formula; space group; system; functional; G0W0 hole density-of-states effective mass [m_e]
LiBeP; P4/nmm, #129; start: r²SCAN, carriers: holes; G₀W₀@r²SCAN, with spin-orbit coupling where it matters, at 300 K; 1.65
ScGeSe3; P-31m, #162; start: r²SCAN, carriers: holes; G₀W₀@r²SCAN, with spin-orbit coupling where it matters, at 300 K; 3.92